First-principles data

BaCr2Nb2O11 (C2) / r2SCAN+U / mean field temperature: 20 K / Curie Weiss temperature: 6.1 K / magnon bandwidth: 16 meV / fastest magnon speed: 4.2 km/s
K3PmTb2Te6 (C2/m) / r2SCAN+rVV10 / volume: 35.5 Å³/atom